Calculations on Zr<sub>2</sub>Rh<sub>3</sub>Au (P-3m1) with r2SCAN meta-GGA yield a nearest neighbours (Zr–Rh) of 2.67 Å and a nearest neighbours (Rh–Au) of 2.78 Å.